Computed values

We ran DFT (r2SCAN) on Ca2PdTiO6 (P21/m) and found that its net magnetic moment is 0.00 μB/formula unit.
When NiGdSb2 (P4/nmm) is calculated with DFT (r2SCAN), the net magnetic moment is 0.00 μB/formula unit.
We ran hybrid DFT (HSE06) on MgIn2TiB4O12 (R-3) and found that its magnetic moment per formula unit is 0.00 μB.
We ran DFT (r2SCAN) on theta-Al2O3 (C2/m) and found that its total spin moment per formula unit is 0.00 μB.
When RuCaSrO4 (I4mm) is calculated with DFT (PBE), the total spin moment is 0.27 μB per formula unit.
We ran DFT (r2SCAN) on Ru4CuBa10O20 (I4/m) and found that its magnetic moment is 11.00 μB/formula unit.
When Cu4P2O9 (Pnma) is calculated with DFT (r2SCAN), the total spin moment is 4.00 μB/formula unit.
We ran DFT (r2SCAN) on Os3YNdSi3 (P4/nmm) (remark: 4f moments left out) and found that its total spin moment is 0.00 μB per formula unit.
We ran r²SCAN+rVV10 on Rb4Bi2O5 (P21/m) and found that its net magnetic moment is 0.00 μB per formula unit.
When VNi3Pd12 (P4/mmm) is calculated with DFT (r2SCAN), the magnetic moment is 4.29 μB per formula unit.
When MgZn2-type Tc2Zr is calculated with DFT (r2SCAN), the magnetic moment is 0.00 μB/formula unit.
We ran r²SCAN+rVV10 on NaCaBi (P4/nmm) and found that its magnetic moment per formula unit is 0.00 μB.